First-principles data

Tl2CdBr3Cl (space group Immm) by HSE06 -> calculated direct band gap 3.45 eV, calculated band gap including spin-orbit coupling 3.07 eV, calculated spin-orbit-corrected direct band-gap energy 3.36 eV
HgAsP (space group P3m1, No. 156) by r2SCAN+rVV10 -> band gap pressure coefficient -404 meV/GPa, calculated band-gap deformation potential dE_g/d ln V 10.1 eV, calculated change in the smallest direct energy gap per unit volumetric strain 2.12 eV, hydrostatic bulk modulus 24.9 GPa
Ta$_{2}$O$_{5}$ (space group Pmma, No. 51), hole carriers by r2SCAN + SOC -> thermoelectric power (TEP) at room temperature with doping of 1e+18 per cubic centimetre 586 uV/K, thermoelectric power (TEP) at room temperature with doping of 1e+19 per cubic centimetre 389 uV/K, thermoelectric power (TEP) at room temperature with doping of 1e+20 per cubic centimetre 201 uV/K, thermoelectric power (TEP) at room temperature with doping of 1e+21 per cubic centimetre 68 uV/K
Tl$_{3}$MnPu$_{2}$Te$_{6}$ (space group C2/m, No. 12) by r2SCAN+rVV10 -> DOS at E$_{F}$ with SOC 0.45 per eV per atom
AgCu$_{2}$TaSe$_{4}$ (space group P$\bar{4}$2m, No. 111) by r²SCAN -> refractive index for light polarized perpendicular to the c axis 2.533, n$_{c}$ 2.412
Nb2PtCo3 (space group R-3m) by PBEsol+DMFT -> largest lasting magnetic moment of any d shell in the paramagnetic regime 0.343 Bohr magnetons, max. d-shell μ$_{inst}$ 1.761 Bohr magnetons, quasiparticle mass enhancement 1.427
AuGeTe$_{4}$ (space group C2/m, No. 12) by r²SCAN (remark: without LO-TO splitting) -> highest optical phonon frequency at Γ 158 cm⁻¹
LaRhPdSn (space group P$\bar{3}$m1, No. 164) by r²SCAN -> product of resistivity and electron mean free path along the least favourable axis 25.2 ×10⁻¹⁶ Ω m²
LaIn$_{3}$ (space group Pm$\bar{3}$m, No. 221) by r²SCAN -> mean atomic volume 27.1 Å³ per atom
half-Heusler HfPdSn (space group F-43m) by r²SCAN -> elastic stiffness constant C$_{11}$ 205 GPa, elastic stiffness constant C$_{12}$ 101 GPa, elastic stiffness constant C$_{44}$ 74.9 GPa
Hf$_{2}$RhGa$_{3}$ (space group P6$_{3}$/mmc, No. 194) by r²SCAN -> nearest-neighbour bond length d(Rh–Ga) 2.54 Å, nearest-neighbour Ga–Ga distance 2.60 Å, nearest-neighbour bond length d(Hf–Ga) 2.85 Å
MoO(PO$_{4}$) (space group Cc, No. 9), at 600 K by r2SCAN+U -> lattice component of thermal conductivity (κ$_{l}$) 2.5 W/m-K, lattice thermal conductivity κ$_{l}$ in the absence of isotopic disorder 2.5 W/m-K, lattice thermal conductivity at a grain size of 100 nm 2.2 W/m-K, lattice thermal diffusivity 0.87 mm²/s, isochoric heat capacity Cv 2.89 MJ/(m³ K), heat-capacity-weighted anharmonic linewidth-to-frequency ratio in percent 3.8
Pt3Co5Pd2 (space group P3m1) by AM05 -> average DOS within approximately ±0.2 eV of the Fermi level 1.076 states/eV per atom, spin polarization ratio near the Fermi energy -65.16 %, largest on-site spin moment 2.009 Bohr magnetons
Y$_{3}$Tl$_{5}$ (space group Cmcm, No. 63) by r²SCAN -> mean atomic volume 26.7 Å³ per atom
V$_{3}$B$_{4}$(001) [Immm] deposited on MgF$_{2}$(100) [P4$_{2}$/mnm] by r2SCAN+rVV10 (remark: this method failed a lab check: work of separation) -> interfacial work of separation 1.17 J/m2
Cd$_{2}$Mg$_{4}$S$_{3}$Se$_{3}$ (space group P3m1, No. 156) by PET-MAD-S 1.6+D3(BJ) (machine-learned potential) -> elastic stiffness c44 15.47 GPa, polycrystalline Poisson's ratio ν (Hill average) 0.354, polycrystalline longitudinal sound velocity 4.632 km s⁻¹, v$_{t}$ (polycrystal) 2.202 km s⁻¹, Debye temperature from elastic constants 252.7 K
Ti$_{2}$IrSi$_{2}$ (space group P4/mbm, No. 127) by TM -> ΔH$_{f}$ -1.01 eV/atom
Ga$_{2}$S$_{3}$ (space group R$\bar{3}$c, No. 167) by HSE06 -> calculated E$_{gap}$ 1.53 eV [experiment: Ga2S3 (Cc): band gap 2.8 eV]
PrRhGe (space group Pnma, No. 62) by r²SCAN -> real part ε$_{1}$ of the complex permittivity for 633 nm light 3.5, dielectric loss factor ε″ at 633 nm wavelength 14
PbO$_{2}$ (space group I4/m, No. 87), -4.5% uniaxial strain along [110], other dimensions held by HSE06 -> wavenumber of the lowest-lying optical phonon at the Brillouin zone centre (negative if imaginary) 45.41 cm⁻¹
LaPdPt$_{4}$ (space group P$\bar{6}$m2, No. 187) by r²SCAN -> bulk modulus 185 GPa
CsCdBrCl$_{2}$ (space group P4/mmm, No. 123) by r2SCAN+rVV10 -> nearest-neighbour bond length d(Cd–Cl) 2.62 Å, nearest-neighbour bond length d(Cd–Br) 2.73 Å, nearest-neighbour bond length d(Cs–Br) 3.70 Å
C$_{9}$H$_{17}$NO$_{4}$ (space group P2$_{1}$, No. 4) by r2SCAN+rVV10 -> shear modulus 8.3 GPa, tensile modulus 20.8 GPa, Poisson's ratio ν 0.25, ρ$_{calc}$ 1.42 g/cm³, hydrostatic bulk modulus 13.7 GPa, universal anisotropy index (5G_V/G$_{R}$ + K$_{V}$/K$_{R}$ − 6) 1.5
TaMnCo$_{2}$ (space group Fm$\bar{3}$m, No. 225), neutral manganese vacancy (V$_{Mn}$), 32-atom cell by PBEsol+DMFT -> largest lasting magnetic moment of any d shell in the paramagnetic regime 3.602 Bohr magnetons, max. d-shell μ$_{inst}$ 3.755 Bohr magnetons
Ba$_{2}$CaV$_{2}$O$_{8}$ (space group R$\bar{3}$m, No. 166), (01$\bar{1}$2)-oriented surface, top layer O, then Ba by r²SCAN -> occupied surface-state level above the bulk VBM 1.17 eV, average surface stress (f$_{xx}$ + f$_{yy}$)/2 (positive in tension) 2.0 N/m
SrS$_{2}$(001) [I4/mcm] with a NbIr$_{3}$(100) [Pm$\bar{3}$m] overlayer by r2SCAN+rVV10 with HSE06 band edges (remark: this method failed a lab check: a barrier's change between two metals on one substrate) -> φ$_{Bn}$ 0.88 eV, φ$_{Bp}$ 1.50 eV
MgSnAsP (space group I212121) by HSE06 -> calculated direct band gap 1.72 eV, calculated band gap including spin-orbit coupling 1.66 eV, calculated spin-orbit-corrected direct band-gap energy 1.66 eV
Cu2MgSnSe4 (space group I-4), holes by HSE06 + SOC -> thermoelectric power (TEP) at 600 K with doping of 1e+18 per cubic centimetre 642 uV/K, thermoelectric power (TEP) at 600 K with doping of 1e+19 per cubic centimetre 445 uV/K, thermoelectric power (TEP) at 600 K with doping of 1e+20 per cubic centimetre 259 uV/K, thermoelectric power (TEP) at 600 K with doping of 1e+21 per cubic centimetre 118 uV/K
Sn$_{3}$O$_{5}$Te (space group P2$_{1}$, No. 4) by r2SCAN+rVV10 -> ρ$_{calc}$ 6.44 g/cm³, decomposition energy ΔE$_{d}$ (compound minus competing phases) 34 meV per atom, density of states at the Fermi energy 0.03 per eV per atom
Mg$_{2}$SnVO$_{6}$ (space group P1, No. 1) by r2SCAN+U and HSE06 -> maximum squared thickness-shear coupling factor 9.7 %, max. e31,f (clamped film) 1.47 C/m2, max. energy harvesting FoM 10.8 GPa
SeS (space group C2, No. 5) by r2SCAN+rVV10 -> calculated E$_{gap}$ 1.51 eV
CaY$_{2}$Se$_{2}$S$_{2}$ (space group P2/m, No. 10), (10$\bar{1}$)-oriented surface, top layer half a layer of YS$_{2}$, then Se, from the bulk band edges by HSE06 -> CBM depth below vacuum 4.20 eV